[r2SCAN+rVV10] PtSbTe (space group P3m1): ρ = 10.14 g/cm3, cohesion energy = 4.21 eV/atom, density of states at the Fermi level = 0.439 per eV per atom
[DFT (PBE)] AlB2-type TiB2: K0 = 255 GPa [observed: bulk modulus = 237 GPa]
[r2SCAN meta-GGA] SnP3 (space group R-3m): min. optical phonon freq. at Γ (imag. as negative) = 77.28 1/cm
[r2SCAN meta-GGA] double perovskite Ba2ScTaO6: ε_inf = 4.55, frequency of the softest optical mode at the Brillouin-zone center = 112 1/cm, maximum zone-center phonon frequency with LO-TO splitting = 812 1/cm
[r2SCAN meta-GGA] Mn2(OH)3I (space group P21/m): E_form = -1.34 eV/atom
[r2SCAN, of the electrons alone, at long wavelengths] BiSbTeS2 (space group R-3m): birefringence magnitude = 1.244, refr. index = 4.109
[DFT (PBEsol)] Ga3NAs2 (space group P3m1), (11-20) facet, t_film = 7.5 Å: mean nearest-neighbor separation = 2.169 Å, film thickness measured between the outermost atomic centers = 6.625 Å, shortest interatomic distance d_min = 1.874 Å
[GW (G0W0 from PBE)] hexagonal Na3P (space group P6_3/mmc), +2% isotropic strain within the (0001) plane: calculated lowest direct band-gap energy E_dir = 0.918 eV
[DFT (PBEsol)] BaZnGe3 (space group I-4m2): calculated Eg = 0.00 eV
[r2SCAN+D4 with independent particles and HSE06's gap] ZrNCl (space group R-3m): Abbe number Vd = 21.0
[r2SCAN meta-GGA] LiCu3S2 (space group Pn-3m): ρ = 5.13 g/cm3, ΔE vs. competing phases = 72 meV/atom, cohesion energy = 3.67 eV/atom
[an optimally tuned hybrid with spin-orbit coupling] hexagonal Y2O2S (space group P-3m1): calculated Eg = 4.93 eV [observed: band gap = 4.7 eV]